Calculated properties

In3 Ti5 (space group Cmmm)
functional: DFT-r2SCAN
first-neighbor distance r(Ti–In): 2.90 angstrom
smallest titanium–titanium separation d_min: 2.92 angstrom

Ge3 Nb1 Si1 Ti1 (space group C2)
functional: DFT (LDA)
remark: doubtful: it includes the strain energy of another functional's geometry
formation energy from the elements: -0.50 eV atom⁻¹

Cu1 Ge2 Ir1 Li4 (space group P4̄m2)
functional: DFT-HSE06
computed energy band gap: 0.00 eV

Ag2Sc2NpSe6 (space group C2/m)
functional: r2SCAN+rVV10
Ag-site Vzz: -6.45 ×10²¹ V/m²
asymmetry parameter η of the Ag EFG tensor: 0.67
Sc-site Vzz: 0.74 ×10²¹ V/m²
asymmetry parameter η of the Sc EFG tensor: 0.13
magnitude of e²qQ/h at the Sc site: 3.91 MHz
highest ν_NQR(Sc): 0.836 MHz